DFT results

When SnZnO₃ (space group Cm, no. 8) is calculated with SevenNet-l3i5 (machine-learned potential), the conventional cell volume (20 atoms) is 264.4 Å³ and the volume per atom is 13.22 Å³. We ran vdW-DF-cx on monoclinic ZrLi₂O₃ and found that its conventional cell volume is 241.9 Å³ and its number of formula units Z is 4. We ran DFT-r2SCAN on V₆O₇ (space group Fm-3m, no. 225) and found that its conventional cell volume is 491.4 Å³, its number of formula units Z is 4 and its volume per atom is 9.450 Å³. When Cs₃FrAt₄ (space group Im-3m, no. 229) is calculated with DFT-r2SCAN, the conventional cell volume (16 atoms) is 852.5 Å³. When AuCs₂ClF₈ (space group Immm, no. 71) is calculated with DFT-r2SCAN, the conventional cell volume (24 atoms) is 455.5 Å³. We ran r2SCAN+rVV10 on Cs2LiTbCl6 (space group Fm-3m) and found that its conventional cell volume is 1125 Å³ and its number of formula units Z is 4. We ran DFT-HSE06 on GaAg₂NaCl₆ (space group R3, no. 146) and found that its conventional cell volume (hexagonal axes) is 703.1 Å³ and its number of atoms in the cell is 30. When Al₃AgCa₂ (space group P6₃/mmc, no. 194) is calculated with DFT-r2SCAN, the conventional cell volume (Z = 2) is 252.4 Å³.